CaCu₂As₂ (P4/nmm, no. 129) by r2SCAN → unit cell volume 175.8 Å³, number of atoms in the cell 10